DFT results

According to HSE06, NASICON-type SrTi4(PO4)6 has an electronic permittivity of 3.27, a refractive index of 1.81, a birefringence of 0.013, a reflectance below the gap of 0.083 and an electronic polarisability of 46.6 Å³ per formula unit.
According to r2SCAN+rVV10, a (40-3)-oriented Tl2Cu2ZrTe4 surface (C2/m) has a surface energy of 0.35 J/m2.
Experiment gives unstrained Cu2SiS3 (phase not stated) a band gap of 2.56 eV. At the DD-PBE0 level, Cu2SiS3 (Imm2) (-2.25% isotropic strain within the (010) plane) shows a calculated band gap of 1.29 eV.
At the r2SCAN level, a (10-11)-oriented CaAg4Sb2 surface (R-3m) (outermost layer a half-occupied layer of Ca, subsurface Ag) shows a surface energy of 0.85 J/m2.
At the r2SCAN level, MnPdGe (P-62m) shows a unscreened plasma energy of free electrons of 4.13 eV, a least unscreened plasma energy over polarisations of 3.77 eV, a lowest plasmon of 16.24 eV, a plasmonic quality −ε1/ε2 at 633 nm of 0.03, a sunlight absorbed by an opaque piece of 44 % and a daylight through a 10 nm film of 26 %.
According to r2SCAN, NbCo4Rh (F-43m) has a bulk modulus of 224 GPa.
At the r2SCAN level, La3Zn2Ga (P4/mmm) shows a unscreened plasma energy of free electrons of 3.97 eV, a lowest plasmon of 11.83 eV, a plasmonic quality −ε1/ε2 at 633 nm of 0.19, a sunlight absorbed by an opaque piece of 38 %, a daylight through a 10 nm film of 20 % and a width of hyperbolic range of 0.00 eV.
According to r2SCAN, ordered Hf0.5Zr0.5O2 (P-1) has a rms displacement along one axis (O, 0 K) of 5.3 pm, a rms displacement along one axis (O, 300 K) of 7.2 pm, a rms displacement along one axis (Zr, 0 K) of 3.1 pm, a rms displacement along one axis (Zr, 300 K) of 5.5 pm, a rms displacement along one axis (Hf, 0 K) of 2.7 pm and a rms displacement along one axis (Hf, 300 K) of 5.4 pm.
At the r2SCAN level, Ca4As2S (I-42d) (T/K = 600) shows a lattice thermal conductivity of 1.1 W/(m K), an isotopically pure lattice thermal conductivity of 1.1 W/(m K), a lattice thermal conductivity in 100 nm grains of 1.1 W/(m K), a lattice thermal diffusivity of 0.67 mm²/s, an isochoric heat capacity of 1.66 MJ/(m³ K) and a heat capacity weighted anharmonic linewidth percent of frequency of 5.2.
According to r2SCAN, HgZnS2 (Cm) has a largest Pockels coefficient of 10.3 pm/V, a largest n3r of 195 pm/V and a largest n3r over the permittivity along the field of 12.5 pm/V.
At the r2SCAN level, Zr2N2Se (P6_3/mmc) shows an elastic constant (C11) of 264 GPa, an elastic constant (C12) of 135 GPa, an elastic constant (C13) of 95.1 GPa, an elastic constant (C33) of 263 GPa and an elastic constant (C44) of 81.9 GPa.
According to r2SCAN, Sr3Mg2Zn (P4/mmm) has a bulk modulus of 23 GPa.